Simulation summary

## SbNbS$_4$ (space group Cmmm, No. 65)
SevenNet-0 (machine-learned potential) results
unit cell volume: 286.8 Å³
number of atoms in the cell: 12

## Ga4AlSbAs4 (space group R3m)
r²SCAN results
unit cell volume (hexagonal axes): 719.3 Å³
number of atoms in the cell: 30
volume per atom: 23.98 Å³

## VRh2Ni (space group P4/mmm)
GGA-PBEsol results
unit cell volume: 49.90 Å³
number of atoms in the cell: 4
volume per atom: 12.48 Å³

## LiNbO3-type ZnSnO$_3$
MACE-MPA-0 (machine-learned potential) results
unit cell volume (hexagonal axes, 30 atoms): 351.2 Å³

## Sc$_6$RuCu$_5$ (space group Cmmm, No. 65)
r²SCAN results
unit cell volume: 404.4 Å³
number of formula units Z: 2
volume per atom: 16.85 Å³

## Ca$_3$Zn$_{11}$ (space group Immm, No. 71)
vdW-DF-cx results
unit cell volume: 499.6 Å³
number of atoms in the cell: 28
volume per atom: 17.84 Å³

## In$_4$SbTe$_3$S (space group Cm, No. 8)
GGA-PBEsol results
unit cell volume: 505.3 Å³
number of atoms in the cell: 18

## RbK4CuSb2 (space group R-3m)
GGA-PBEsol results
unit cell volume (hexagonal axes): 850.3 Å³
number of formula units Z: 3

## YRh$_3$Si$_2$ (space group P6/mmm, No. 191)
AM05 results
unit cell volume: 93.46 Å³
number of atoms in the cell: 6
volume per atom: 15.58 Å³

## Zr$_2$Pd$_2$CuAu$_3$ (space group P2$_1$/m, No. 11)
r²SCAN results
unit cell volume: 269.9 Å³
number of atoms in the cell: 16

## Hf2Ni2Cu3 (space group C2/m)
r²SCAN results
unit cell volume: 196.0 Å³
number of atoms in the cell: 14

## Na$_6$FeS$_4$ (space group P6$_3$mc, No. 186)
r²SCAN results
unit cell volume: 468.3 Å³
number of atoms in the cell: 22
volume per atom: 21.29 Å³

## AgAu$_3$Se$_2$ (space group R$\bar{3}$m, No. 166)
r2SCAN+rVV10 results
unit cell volume (hexagonal axes): 429.8 Å³
number of formula units Z: 3

## Co$_2$PtNi$_3$ (space group P3m1, No. 156)
WC results
unit cell volume: 69.46 Å³
number of formula units Z: 1

## hcp Zn
DFT-LDA results
unit cell volume: 27.58 Å³
number of atoms in the cell: 2

## Ti3InO6 (space group R3)
PET-OMat-S (machine-learned potential) results
unit cell volume (hexagonal axes): 341.7 Å³
number of atoms in the cell: 30

## hcp Ir
GGA-PBE results
unit cell volume (2 atoms): 29.17 Å³
volume per atom: 14.58 Å³

## Mg$_3$AgAl$_3$Ge$_2$ (space group P$\bar{6}$2m, No. 189)
r²SCAN results
unit cell volume (Z = 1): 163.1 Å³

## Ta$_3$NbP$_4$ (space group C2, No. 5)
DFT-LDA results
unit cell volume (16 atoms): 243.3 Å³
volume per atom: 15.20 Å³

## Tl$_2$Ti(IO$_3$)$_6$ (space group R$\bar{3}$, No. 148)
r²SCAN results
unit cell volume (hexagonal axes, Z = 3): 1303 Å³

## TlOF (space group R$\bar{3}$m, No. 166)
r²SCAN results
unit cell volume (hexagonal axes, Z = 6): 238.9 Å³

## Zn7S3Te3Se (space group Cm)
r²SCAN results
unit cell volume (28 atoms): 661.1 Å³

## Ge$_4$Si (space group I$\bar{4}$m2, No. 119)
GGA-PBE results
unit cell volume: 460.9 Å³
number of formula units Z: 4

## NaSnAs (space group P6$_3$mc, No. 186)
PBEsol+D3(BJ) results
unit cell volume: 154.5 Å³
number of formula units Z: 2
volume per atom: 25.75 Å³